Simulation summary

With r²SCAN with HSE06 band edges, we obtain for the point defect V_O in rhombohedral Ca3SiO5 (position 3a, x/a = 0, y/b = 0, z/c = 0.94) (remark: further charges may be stable; The perfect crystal gains by a distortion that a defect or a carrier set off in another calculation, so it is probably unstable at 0 K, and these numbers are for the undistorted form) a zero phonon line (hole capture at charge +1) of 3.55 eV, a relaxation energy (hole capture at charge +1) of 1.54 eV, a mean phonon energy (hole capture at charge +1) of 49 meV, a lower bound on the Huang Rhys factor (hole capture at charge +1) of 31.8, a classical barrier to nonradiative capture (hole capture at charge +1) of 0.65 eV and an emission peak if radiative (hole capture at charge +1) of 2.01 eV.